Computed values

According to r2SCAN+rVV10, KNaPbPt2Ir4B7N7Te12 in P1 has a ΔEf of -0.76 eV per atom.

According to r2SCAN, ScMgPdAu in F-43m has a ΔEf of -0.80 eV per atom.

According to HSE06+D3, Cu2ZnGeSe2S2 in Pmn2_1 has a ΔEf of -0.51 eV per atom.

According to r2SCAN, BaAu2ZnSn in I-4m2 has a ΔEf of -0.57 eV per atom.